1. monoclinic GaAgAu4 (P2/m, #10): PET-MAD-S 1.6 (machine-learned potential) unit cell volume 103.8 Å³, number of atoms in the cell 6, volume per atom 17.30 Å³
2. Ag4In4Se7S (R3m): SevenNet-l3i5 (machine-learned potential) unit cell volume (hexagonal axes) 1096 Å³, number of formula units Z 3
3. 1T-HfSe2 (P-3m1, #164): LDA unit cell volume 70.03 Å³, number of formula units Z 1
4. tetragonal InCuPt2 (P4/mmm, #123): MS1 unit cell volume 60.27 Å³, number of formula units Z 1
5. monoclinic Cu2La2Ba2Se3S3 (Pm, #6): PBEsol unit cell volume 321.0 Å³, number of formula units Z 1
6. orthorhombic NiBaGe (Pnma, #62): PET-MAD-S 1.6 (machine-learned potential) unit cell volume 305.4 Å³, number of atoms in the cell 12
7. Mg3(BO3)(OH)2F (Pm): r2SCAN unit cell volume (24 atoms) 216.2 Å³
8. orthorhombic IrTi (Cmmm, #65): r2SCAN unit cell volume 118.7 Å³, number of formula units Z 4